Simulation summary

Calculations on holes in KBS2 [R-3c] with HSE06 with spin–orbit coupling yield a S (300 K, doping 1e+18 cm⁻³) of 541 uV/K, a S (300 K, doping 1e+19 cm⁻³) of 344 uV/K, a S (300 K, doping 1e+20 cm⁻³) of 163 uV/K and a S (300 K, doping 1e+21 cm⁻³) of 39 uV/K. With r2SCAN+U+rVV10, we obtain for CoTeO$_4$ [P2/m] a c$_v$ at 298 K of 0.440 J g⁻¹ K⁻¹. With PET-OMat-S (machine-learned potential), we obtain for Ta$_2$CrTiMn$_2$ [C2/m] (on the lattice of Ta2CrMn2Co) (remark: without LO-TO splitting) an ω$_{max}$(Γ) of 466 cm^-1. Calculations on In$_x$Al$_{1-x}$As (x = 0.6875)/In$_x$Ga$_{1-x}$P (x = 0.75), strained to InP (001) with HSE06 with spin–orbit coupling yield a conduction band discontinuity ΔE$_c$ (positive if higher in In$_{0.75}$Ga$_{0.25}$P) of 0.082 eV, a valence band discontinuity ΔE$_v$ (positive if higher in In$_{0.6875}$Al$_{0.3125}$As) of 0.253 eV, a calculated energy gap of In$_{0.6875}$Al$_{0.3125}$As of 1.003 eV and a calculated energy gap of In$_{0.75}$Ga$_{0.25}$P of 1.337 eV. Calculations on antisite Cd on the Mg sublattice (CdMg) in MgCd$_7$Te$_8$ [F-43m] (in the growth that favours it most) with r2SCAN+rVV10 with HSE06 band edges yield a formation energy at the VBM for charge state 0 of -0.01 eV. Calculations on Mo$_2$As$_3$P [Cm] with DFT-r2SCAN yield a P 3p electron count per atom (filled states) of 3.4 and an occupied P 3p band center relative to the Fermi level of -4.51 eV. With DFT-r2SCAN, we obtain for ScFeAl [Imma] a scandium site moment of -0.37 Bohr magnetons, an iron site moment of 2.45 Bohr magnetons and an aluminum site moment of -0.05 Bohr magnetons. With r2SCAN+rVV10, we obtain for R-3c LaAlO$_3$(10-14)/F-43m GaP(110) a work of interfacial separation of 1.62 J/m², a shortest interatomic distance across the interface of 1.95 angstrom and an interfacial dipole energy of -1.85 eV. With r2SCAN+D4, we obtain for MgZnO$_2$ [Pmn2$_1$] (+1.6% biaxial strain in the (001) plane) a volume per atom of 12 Å³/atom. Calculations on majindeite (Mg$_2$Mo$_3$O$_8$) with r2SCAN+U yield a calculated minimum direct band gap of 2.50 eV. With DFT-r2SCAN, we obtain for ZrTiO$_4$ [I4$_1$md] a m$_e$* in the ab plane of 2.0 m_e and an electron effective mass m$_e$* along the c direction of 2.6 m_e. Calculations on Mg$_6$Ag$_5$Zn [P2/m] with DFT-r2SCAN yield a plasma energy ħω_p of 7.58 eV, a r.m.s. Fermi speed of 12.4 ×10⁵ m/s, a bulk resistivity × electron mean free path of 10.9 ×10⁻¹⁶ Ω m², a ħω_p,min of 7.40 eV, a maximum Drude plasma frequency of 7.83 eV and a ρλ product along the best axis of 10.2 ×10⁻¹⁶ Ω m². Calculations on GaVO$_4$ [Cmcm] with DFT-r2SCAN yield a formation energy per atom of -2.3 eV atom⁻¹. With DFT-r2SCAN, we obtain for CeIrAl$_4$Si$_2$ [P4/mmm] (remark: metallic, and in good metals electrons carry most of the heat) a Pugh's ratio B/G of 1.73, a speed of sound (longitudinal) of 5.77 km/s, a transverse speed of sound of 3.30 km/s, a mean acoustic wave velocity of 3.67 km/s, a Debye temperature of 417 K and a theoretical minimum κ$_L$ of 1.0 W m-1 K-1. With MACE-MPA-0 (machine-learned potential), we obtain for KRuO3 [P21/m] a lowest zone-center optical phonon frequency (negative if imaginary) of 62.05 cm^-1. Calculations on SrAs3 [C2/m] with r2SCAN+rVV10 yield a 1D u$_{rms}$(Sr) at 0 K of 0.045 angstrom and a 1D u$_{rms}$(As) at 0 K of 0.044 angstrom.